{"compound": "Na3Sc3NpSe8", "space_group": "R-3m, No. 166", "method": "r2SCAN+rVV10", "separation of the two highest valence bands in the VBM spin channel [eV]": 0.02}
{"compound": "Na2MnGe2S6", "space_group": "Cc, No. 9", "method": "r²SCAN", "separation of the two highest valence bands in the VBM spin channel [eV]": 0.00}
{"compound": "Li2CuFeO4", "space_group": "P2/m, No. 10", "method": "r2SCAN+U", "separation of the two highest valence bands in the VBM spin channel [eV]": 0.02}
{"compound": "Y2NiPdO6", "space_group": "C2/m, No. 12", "method": "r2SCAN+U", "separation of the two highest valence bands in the VBM spin channel [eV]": 0.22}
{"compound": "RbHgF4", "space_group": "C2/c, No. 15", "method": "r²SCAN", "separation of the two highest valence bands in the VBM spin channel [eV]": 0.00}